Calculated properties

formula; symmetry; method; remark; result
Sc5AgZn4; P4/mmm; DFT (r2SCAN); -; "conventional cell volume 187.5 Å³; number of formula units Z 1"
NaSn2As2; R-3m; DFT-PBE; -; cell volume (hexagonal axes, Z = 3) 406.1 Å³
TiNiIrZn; I-4m2; DFT (r2SCAN); -; "unit cell volume 106.3 Å³; number of formula units Z 2"
ScPd; Pm-3m; DFT-PBE; -; volume of the conventional unit cell (Z = 1) 36.42 Å³
KInClBr; P4mm; DFT-PBEsol; -; "unit cell volume (Z = 1) 112.3 Å³; volume per atom 28.09 Å³"
Mn2CoCuZn4; Pmmm; SevenNet-0 (machine-learned potential); -; unit cell volume (Z = 1) 103.8 Å³
Gd3CuSiS7; P63; DFT (r2SCAN); -; "volume of the conventional unit cell 493.0 Å³; number of formula units Z 2"
Ag3SeF2; Immm; SevenNet-0 (machine-learned potential); doubtful: it relaxed to a cell whose proportions differ from the given one's by over 8%; "conventional cell volume (Z = 2) 207.9 Å³; volume per atom 17.33 Å³"
La2YO4F; R-3m; hybrid DFT (HSE06); -; "volume of the conventional unit cell (hexagonal axes) 378.2 Å³; number of formula units Z 3; volume per atom 15.76 Å³"
LuPd2Si2; I4/mmm; DFT (r2SCAN); -; unit cell volume (Z = 2) 165.5 Å³
ZrTa14W; Cmmm; DFT (r2SCAN); -; "volume of the conventional unit cell 579.8 Å³; number of formula units Z 2; volume per atom 18.12 Å³"
PbHg2ZnTe2S2; Pmm2; DFT-PBEsol; -; "conventional cell volume (8 atoms) 241.1 Å³; volume per atom 30.14 Å³"
ZnInGaHfN4; Pm; optB88-vdW; -; "conventional cell volume (Z = 1) 111.2 Å³; volume per atom 13.90 Å³"
KBi2SbO6; R3; DFT (r2SCAN); -; conventional cell volume (hexagonal axes, 30 atoms) 482.4 Å³
Li4RhH6; R-3c; DFT (r2SCAN); -; "unit cell volume (hexagonal axes, Z = 6) 567.6 Å³; volume per atom 8.600 Å³"
InGa2Al3Sb6; Pmm2; MS-PBEl; -; "unit cell volume 367.2 Å³; number of formula units Z 1"